Crystal  Symmetry  Functional  Inverse screening radius [Å⁻¹]
SrNiTeO$_6$  P312  a fit to the RPA's screening (on r2SCAN's bands)  1.36
RbBiZnTe3  Cmcm  a fit to the RPA's screening (on r2SCAN's bands)  1.12
CaLa2Te4  I-42d  a fit to the RPA's screening (on r2SCAN's bands)  1.23